{"formula": "orthorhombic PbBaO3", "case": "gap: own, wavelength: 589, thickness: 500", "xc": "r²SCAN", "theoretical offset of the absorption edge above E_g [eV]": 0.68, "theoretical E_P at the smallest direct gap [eV]": 0.00, "refractive index at 589 nm": 2.79, "double refraction for 589 nm light": 0.138}
{"formula": "orthorhombic HfO2", "sg": "Pnma", "case": "gap: HSE06, wavelength: 589, thickness: 500", "xc": "an independent-particle absorption spectrum (r2SCAN, shifted to HSE06's gap)", "theoretical offset of the absorption edge above E_g [eV]": 0.26, "refractive index at 589 nm": 1.95, "double refraction for 589 nm light": 0.171, "observed": "HfO2 (phase not stated): refractive index = 1.95 (infrared)"}